DFT results

Task: estimate the r2SCAN+U result for monoclinic RbPuAs2O8 [C2/m].
Answer: net magnetization 0.25 μ_B/atom

Q: What does r²SCAN give for Na3Ca2US6 [C2/m]?
A: The net magnetization is 0.00 μ_B/atom.